DFT results

formula & space group & method & density of states at the Fermi level [per eV per atom] \\
\hline
Sr3RhPd & P21/c & DFT (r2SCAN) & 0.46 \\
Sc4Se3S2 & C2/m & DFT (r2SCAN) & 0.42 \\
Gd2VZnAs2O2 & P-4m2 & DFT (r2SCAN) & 0.31 \\
Sc2ZrCo9 & R-3m & DFT (r2SCAN) & 1.09 \\
Sr2Au3In5 & Cmc21 & DFT (r2SCAN) & 0.39 \\
Ba2Pd4Sn3 & Cmce & DFT (r2SCAN) & 0.55 \\
Te (tellurium) & Pm-3m & r2SCAN+rVV10 & 0.54 \\
Fe5Si & P4/mmm & DFT (r2SCAN) & 0.48 \\